Calculated properties

Formula  Space group  Case  Method  Remark  Result  observed
Hf3TaC4  Cmmm  -  r²SCAN  metallic, and in good metals electrons carry most of the heat  electronic thermal conductivity LσT at 300 K (Wiedemann–Franz) 53 W m-1 K-1; Pugh's ratio B/G 1.25; longitudinal speed of sound 6.52 km s⁻¹; transverse wave speed c_T 4.05 km s⁻¹; mean sound velocity v_m 4.47 km s⁻¹; Debye temperature (Θ_D) 579 K; κ_L,min 1.5 W m-1 K-1  -
HfBe5  P6/mmm  -  r²SCAN  metallic, and in good metals electrons carry most of the heat  electronic thermal conductivity LσT at 300 K (Wiedemann–Franz) 27 W m-1 K-1; Pugh's ratio B/G 1.08; longitudinal speed of sound 7.00 km s⁻¹; transverse wave speed c_T 4.50 km s⁻¹; mean sound velocity v_m 4.95 km s⁻¹; Debye temperature (Θ_D) 681 K; κ_L,min 1.9 W m-1 K-1  -
TiFe4Ga  F-43m  -  r²SCAN  metallic, and in good metals electrons carry most of the heat  electronic contribution to the thermal conductivity (WF law, PBEsol, 300 K) 35 W m-1 K-1; Pugh's ratio B/G 1.77; longitudinal speed of sound 5.95 km s⁻¹; transverse wave speed c_T 3.38 km s⁻¹; mean sound velocity v_m 3.76 km s⁻¹; Debye temperature (Θ_D) 479 K; κ_L,min 1.3 W m-1 K-1  -
NiAs-type AlP  -  300 K  r²SCAN  metallic, and in good metals electrons carry most of the heat; the lattice part leaves out scattering by electrons, so may be too high  electronic thermal conductivity LσT at 300 K (Wiedemann–Franz) 21 W m-1 K-1; lattice heat conductivity 7.9 W m-1 K-1; isotopically pure κ_ph 7.9 W m-1 K-1; lattice thermal conductivity at a grain size of 100 nm 6.3 W m-1 K-1; phonon thermal diffusivity 3.5 mm²/s; C_V/V 2.27 MJ/(m³ K); anharmonic phonon line width in % of frequency (heat-capacity-weighted average) 3.2  AlP (zincblende, F-43m): thermal conductivity = 90 W/(m K) (298 K)
MgZr4Rh  P4/mmm  -  r²SCAN  metallic, and in good metals electrons carry most of the heat  electronic thermal conductivity LσT at 300 K (Wiedemann–Franz) 16 W m-1 K-1; Pugh's ratio B/G 2.48; longitudinal speed of sound 4.60 km s⁻¹; transverse wave speed c_T 2.35 km s⁻¹; mean sound velocity v_m 2.64 km s⁻¹; Debye temperature (Θ_D) 283 K; κ_L,min 0.67 W m-1 K-1  -
TiVMoIr  F-43m  -  r²SCAN  metallic, and in good metals electrons carry most of the heat  electronic thermal conductivity LσT at 300 K (Wiedemann–Franz) 39 W m-1 K-1; Pugh's ratio B/G 2.06; longitudinal speed of sound 6.06 km s⁻¹; transverse wave speed c_T 3.29 km s⁻¹; mean sound velocity v_m 3.67 km s⁻¹; Debye temperature (Θ_D) 449 K; κ_L,min 1.2 W m-1 K-1  -
Pt4Si  P4/nmm  -  r²SCAN  metallic, and in good metals electrons carry most of the heat  electronic thermal conductivity LσT at 300 K (Wiedemann–Franz) 63 W m-1 K-1; Pugh's ratio B/G 3.36; longitudinal speed of sound 4.40 km s⁻¹; transverse wave speed c_T 2.03 km s⁻¹; mean sound velocity v_m 2.29 km s⁻¹; Debye temperature (Θ_D) 274 K; κ_L,min 0.76 W m-1 K-1  -